At the GGA-PBE level, TiNbO4 (P-421m) shows a cell volume V (12 atoms) of 136.8 Å³.

At the SevenNet-l3i5 (machine-learned potential) level, Zr₃P₄ (I4̄3d) shows a cell volume V (28 atoms) of 492.8 Å³.

At the MACE-MPA-0 (machine-learned potential) level, ordered Hf₁.₅Ti₁.₅Ir (R32) (remark: doubtful: it relaxed to a cell whose proportions differ from the given one's by over 8%) shows a cell volume V (hexagonal axes, 24 atoms) of 423.6 Å³.

At the r2SCAN+rVV10 level, Sn3S5Te (P31m) shows a cell volume V (Z = 1) of 225.2 Å³.